Computed values

| formula | space group | functional | E_vac − E_VBM at the G0W0 level [eV] | depth of the G0W0 conduction band minimum below the vacuum level at the most stable surface [eV] |
|---|---|---|---|---|
| (101) AgMg2AlS4 surface | No. 121 | band alignment in G0W0 (on r²SCAN's bands) | 7.30 | 3.19 |